Calculated properties

zinc-blende AlP [F-43m], +2.4% uniaxial strain along [111] | DFT (r2SCAN) | lowest q = 0 optical phonon frequency ν_opt (minus sign if imaginary): 424.8 1/cm | direction-averaged optical dielectric constant: 7.356 | static refractive index n(0) averaged over directions: 2.712 | extraordinary minus ordinary refractive index: 0.033 [experimental value: unstrained AlP (zinc-blende, F-43m): electronic permittivity 7.5; unstrained AlP (zincblende, F-43m): refractive index 3 (298 K)]
Ni3Sn-type Sc3In | HSE12s | lowest q = 0 optical phonon frequency ν_opt (minus sign if imaginary): 95.02 1/cm
tetradymite-type Sb2SeTe2, under 3 GPa pressure | r2SCAN+D3(BJ) | lowest q = 0 optical phonon frequency ν_opt (minus sign if imaginary): 51.37 1/cm
trigonal Mn2 O1 Se1 [#156], under 1 GPa pressure | MACE-MPA-0 (machine-learned potential) | lowest q = 0 optical phonon frequency ν_opt (minus sign if imaginary): 54.79 1/cm